Simulation summary

When trigonal RhSi4 [P3121, no. 152] is calculated with r²SCAN, the mean interband ε2 from 800 to 2500 nm is 23.